Calculated properties

compound, symmetry, method, remark, result
PdNiGe, P3m1, PBE, -, unit cell volume 85.40 Å³; number of formula units Z 2
TiZr₂SSe₅, P3m1, r²SCAN+rVV10, -, unit cell volume (9 atoms) 216.6 Å³
CuAgCd, Cmcm, PBE+D4, -, unit cell volume 405.0 Å³; number of formula units Z 8
In₂PSb, I-42d, r²SCAN+D3(BJ), -, unit cell volume 474.3 Å³; number of formula units Z 4
Ca₃Ga₂Sn₂, Immm, r2SCAN, -, unit cell volume 382.1 Å³; number of atoms in the cell 14
Sr₂₄P₁₃N₃₅, Cm, HSE06, -, unit cell volume (Z = 2) 2110 Å³
Nb₄SnAuC₂, C2/m, r2SCAN, -, unit cell volume (32 atoms) 493.9 Å³
Li₃Nb₃Mo₄B₂₀, Immm, r2SCAN, -, unit cell volume 518.4 Å³; number of formula units Z 2
RuRh₈, I4/mmm, r2SCAN, -, unit cell volume 246.4 Å³; number of atoms in the cell 18
B1 manganous oxide, -, revPBE+D3, D3 may have made this false, unit cell volume 88.48 Å³; number of formula units Z 4
Ca₅Ir₉B₂Sb₂, P-6m2, r2SCAN, -, unit cell volume 308.3 Å³; number of atoms in the cell 18; volume per atom 17.13 Å³
Ta₂WCN₂, P-6m2, PET-MAD-S 1.6 (machine-learned potential), -, unit cell volume 64.95 Å³; number of formula units Z 1
KAgGeCl₆, F-43m, PBEsol, -, unit cell volume 838.6 Å³; number of formula units Z 4; volume per atom 23.29 Å³
Li2Ga2Se3S, C2, HSE06, -, unit cell volume 360.0 Å³; number of atoms in the cell 16; volume per atom 22.50 Å³
Zr5GaGe2, I4/mcm, PBEsol, -, unit cell volume 612.1 Å³; number of formula units Z 4; volume per atom 19.13 Å³
PdPtSe₂O₆, P-1, rev-vdW-DF2, -, unit cell volume (10 atoms) 151.6 Å³; volume per atom 15.16 Å³